Computed values

formula  space group  functional  result
Co3Rh2Ga8  Cmmm  DFT-r2SCAN  ρλ along the worst axis 21.7 ×10⁻¹⁶ Ω m²
MgNb4Pt5  P4/mmm  DFT-r2SCAN  ρλ along the worst axis 24.3 ×10⁻¹⁶ Ω m²
ScZnGa  P63/mmc  DFT-r2SCAN  ρλ along the worst axis 14.6 ×10⁻¹⁶ Ω m²
ScMgZrTi  P4mm  DFT-r2SCAN  ρλ along the worst axis 41.9 ×10⁻¹⁶ Ω m²
Nb2W6Mo3  C2/m  DFT-r2SCAN  ρλ along the worst axis 12.0 ×10⁻¹⁶ Ω m²
La2Pd5Si3  Cmc21  DFT-r2SCAN  ρλ along the worst axis 39.8 ×10⁻¹⁶ Ω m²
Sc2RuGa  P4/mmm  DFT-r2SCAN  ρλ along the worst axis 15.2 ×10⁻¹⁶ Ω m²
CrSnTe3  P21/m  r2SCAN+rVV10  ρλ along the worst axis 67.8 ×10⁻¹⁶ Ω m²; spin polarisation of the current -20 %
CoPt4Cu5  P-1  DFT-r2SCAN  ρλ along the worst axis 12.9 ×10⁻¹⁶ Ω m²; spin polarisation of the current 49 %
YFe2Ge2  I4/mmm  DFT-r2SCAN  ρλ along the worst axis 20.7 ×10⁻¹⁶ Ω m²; spin polarisation of the current 64 %
Rb2AcF6  Immm  DFT-r2SCAN  ρλ along the worst axis 220 ×10⁻¹⁶ Ω m²; spin polarisation of the current -100 %
CaRh3Ge7  R-3c  DFT-r2SCAN  ρλ along the worst axis 50.5 ×10⁻¹⁶ Ω m²
ordered Sr0.75Ca0.25Al2  R3m  DFT-r2SCAN  ρλ along the worst axis 16.9 ×10⁻¹⁶ Ω m²
Sc2GaBi  Cmcm  DFT-r2SCAN  ρλ along the worst axis 66.4 ×10⁻¹⁶ Ω m²
Zr2AsPS2  Imm2  DFT-r2SCAN  ρλ along the worst axis 235 ×10⁻¹⁶ Ω m²
Sc4NiPdCu2  R-3m  DFT-r2SCAN  ρλ along the worst axis 9.35 ×10⁻¹⁶ Ω m²